DFT results

| compound | symmetry | functional | result |
|---|---|---|---|
| Fe2VAl | I4/mmm | r2SCAN | unit cell volume 181.1 Å³; number of formula units Z 4 |
| HfTaAl | P6_3/mmc | TPSS | unit cell volume 108.5 Å³; number of formula units Z 2; volume per atom 18.09 Å³ |
| Ca6RhAu5 | Immm | r2SCAN | conventional cell volume (24 atoms) 547.2 Å³ |
| VPt4Ge3 | I4/mmm | BEEF-vdW | unit cell volume (16 atoms) 258.7 Å³ |
| NbS2F2 | P-1 | SevenNet-l3i5+D3(BJ) (machine-learned potential) | unit cell volume (Z = 2) 168.9 Å³ |
| ilmenite-type manganese metastannate | - | PBE+U | cell volume V (hexagonal axes) 375.8 Å³; number of atoms in the cell 30 |
| B2 NbRu | Pm-3m | vdW-DF-cx | conventional cell volume (Z = 1) 31.30 Å³ |
| C18H16Cl2N4Pd | P-1 | r2SCAN+rVV10 | unit-cell volume (Z = 1) 416.2 Å³; volume per atom 10.15 Å³ |